## Ba4HoPt3O12 (space group C2/m)
r2SCAN results
volume of the unit cell: 601.6 Å³
number of formula units Z: 2
volume per atom: 15.04 Å³

## PtCdIn (space group P42/mmc)
r2SCAN results
unit-cell volume: 130.7 Å³
number of formula units Z: 2
volume per atom: 21.78 Å³

## SrNi2Si2 (space group I4/mmm)
HSE06 results
cell volume V (Z = 2): 168.6 Å³
volume per atom: 16.86 Å³

## LiCuO (space group I4/mmm)
PBE+D3(BJ) results
unit cell volume (24 atoms): 267.2 Å³